Calculated properties

[PBE+U] GdPdPb2 [No. 63]: unit-cell volume (Z = 8) = 840.6 Å³, volume per atom = 26.27 Å³
[r²SCAN] Tl2GaGe2Si2BO12 [No. 82]: unit cell volume (160 atoms) = 2314 Å³, volume per atom = 14.46 Å³
[PET-OMAD-S (machine-learned potential)] ZnSnSSe [No. 10]: cell volume V = 166.4 Å³, number of formula units Z = 2
[r²SCAN] Fr5BrClI3 [No. 8]: unit cell volume = 1127 Å³, number of atoms in the cell = 20
[r²SCAN+rVV10] LiRhO2 [Fd-3m]: cell volume (Z = 16) = 602.2 Å³, volume per atom = 9.410 Å³
[r²SCAN] InAlO2 [No. 166]: unit cell volume (hexagonal axes) = 140.5 Å³, number of formula units Z = 3
[PBEsol+D3] Cu2GaAlS4 [I-4]: volume of the unit cell (16 atoms) = 289.2 Å³
[r²SCAN] Pb5V3O12F [P63/m]: volume of the unit cell (Z = 2) = 668.6 Å³
[r²SCAN] Sr2Fe2As2N [No. 12]: unit cell volume = 277.2 Å³, number of formula units Z = 2
[HSE06] LaYCu2In6 [No. 38]: cell volume V (20 atoms) = 468.2 Å³, volume per atom = 23.41 Å³
[PET-MAD-S 1.6 (machine-learned potential)] ZrTiPd2Sn2 [No. 115]: volume of the conventional unit cell = 123.2 Å³, number of atoms in the cell = 6, volume per atom = 20.53 Å³
[r²SCAN] ScAl2B2N5 [No. 160]: unit cell volume (hexagonal axes) = 280.6 Å³, number of atoms in the cell = 30
[MACE-MPA-0 (machine-learned potential)] chalcopyrite AgGaSe2 [I-42d]: unit-cell volume = 413.5 Å³, number of formula units Z = 4, volume per atom = 25.85 Å³
[r²SCAN+rVV10] KCl3 [No. 205]: cell volume V (Z = 4) = 448.6 Å³, volume per atom = 28.04 Å³
[r²SCAN] NdIrSb [No. 186]: unit cell volume = 544.3 Å³, number of atoms in the cell = 24
[r²SCAN+U] MnN [P4/mmm]: cell volume (Z = 11) = 242.4 Å³